## Nb5Co5RuPt (Imm2)
DFT-PBEsol results
cell volume: 334.2 Å³
number of atoms in the cell: 24

## GeHf2O8Zn2 (C2/m)
MACE-MPA-0+D3(BJ) (machine-learned potential) results
cell volume (26 atoms): 318.8 Å³

## As2Hf3 (Pnma)
DFT-r2SCAN results
cell volume (20 atoms): 387.4 Å³
volume per atom: 19.37 Å³

## Y2MnPd9 (P4/mmm)
DFT-r2SCAN results
cell volume: 197.2 Å³
number of atoms in the cell: 12
volume per atom: 16.43 Å³

## CoSi (P63/mmc)
DFT-PBEsol results
cell volume (Z = 2): 57.60 Å³

## 4H diamond (C) (P63/mmc)
AIREBO (force field) results
cell volume: 45.00 Å³
number of atoms in the cell: 8

## HgTaOF4 (P-1)
r2SCAN+rVV10 results
cell volume (14 atoms): 214.8 Å³

## BPSe4 (I-4)
DFT (LDA) results
cell volume: 257.1 Å³
number of atoms in the cell: 12

## Y2O3 (R-3c)
DFT-r2SCAN results
cell volume (hexagonal axes): 436.8 Å³
number of atoms in the cell: 30
volume per atom: 14.56 Å³

## Cs2Zn2Te5 (C2/m)
DFT-PBEsol results
cell volume: 643.9 Å³
number of formula units Z: 2
volume per atom: 35.77 Å³

## C38-type AlGeMn
DFT-PBEsol results
cell volume: 86.28 Å³
number of atoms in the cell: 6

## As5Ge (C2/m)
DFT-r2SCAN results
cell volume: 235.8 Å³
number of atoms in the cell: 12
volume per atom: 19.65 Å³

## LaMg2Sr (Fm-3m)
DFT-r2SCAN results
cell volume: 543.1 Å³
number of formula units Z: 4

## O5TiW (I4mm)
DFT-PBE results
cell volume (Z = 2): 247.4 Å³
volume per atom: 17.67 Å³

## Cu2K4Sb3Te8 (R3m)
DFT-r2SCAN results
cell volume (hexagonal axes): 1687 Å³
number of atoms in the cell: 51

## Hf2Se4Te2Zr (P3m1)
r2SCAN+D3(BJ) results
cell volume: 242.1 Å³
number of atoms in the cell: 9

## BaMnP2Se8 (P-3)
DFT-r2SCAN results
cell volume (Z = 1): 303.6 Å³

## ZrMnPd2 (Fm-3m)
DFT-r2SCAN results
cell volume: 271.0 Å³
number of formula units Z: 4
volume per atom: 16.94 Å³

## Co2IrTa (I-4m2)
DFT-r2SCAN results
cell volume (Z = 2): 106.5 Å³

## Zr2TiMoTe8 (P2/m)
DFT (LDA) results
cell volume (12 atoms): 317.0 Å³
volume per atom: 26.42 Å³

## Cd5La3Pt (P-62m)
DFT-PBEsol results
cell volume: 224.8 Å³
number of formula units Z: 1
volume per atom: 24.98 Å³

## CaRhCoP2 (I-4m2)
DFT-r2SCAN results
cell volume: 149.9 Å³
number of atoms in the cell: 10
volume per atom: 14.99 Å³

## CO2 (P6322)
SevenNet-0 (machine-learned potential) results
cell volume (12 atoms): 108.8 Å³

## PdSnY (Pnma)
DFT-r2SCAN results
cell volume: 265.0 Å³
number of atoms in the cell: 12
volume per atom: 22.08 Å³